First-principles data

Task: estimate the r2SCAN result for Co2Pt3 (P-3m1).
Answer: maximum on-site magnetic moment 2.15 Bohr magnetons, magnetic polarization J 0.00 T, magnitude of the spin polarization at the Fermi level 0.00 % and energy of the lowest non-ferromagnetic order relative to the ferromagnetic state -9 meV per magnetic atom

Q: What does r2SCAN give for Na<sub>2</sub>MgMn<sub>2</sub>P<sub>2</sub>H<sub>2</sub> (I4/mmm)?
A: The maximum on-site magnetic moment is 3.68 Bohr magnetons, the magnetic polarization J is 0.00 T and the energy of the lowest non-ferromagnetic order relative to the ferromagnetic state is -568 meV per magnetic atom.